Simulation summary

## HfSeS (space group P3m1)
r²SCAN + spin-orbit coupling results
remark: The undoped crystal's own electrons and holes change the coefficient by 10 μV/K or more up to 10¹⁸ per cm³ at 900 K, and the second set's often at heavier doping and lower temperature too. Those values hang on the gap, and on giving electrons and holes the same relaxation time. r2SCAN usually makes a gap too narrow. HSE06 gives these bands a gap of 1.28 eV
intrinsic conductivity per unit relaxation time (σ/τ) at T = 600 K: 0.0018 ×10¹⁸ per Ω m s
intrinsic conductivity per unit relaxation time (σ/τ) at T = 900 K: 0.063 ×10¹⁸ per Ω m s

## Cs2OsO2F4 (space group C2/m)
DFT-r2SCAN results
ε_s: 7.4